DFT results

ScMg<sub>2</sub>In in No. 123; r²SCAN; states at the Fermi level per eV per atom of its element (Sc 3d): 1.08; states at the Fermi level per eV per atom of its element (In 5s): 0.011; states at the Fermi level per eV per atom of its element (In 5p): 0.57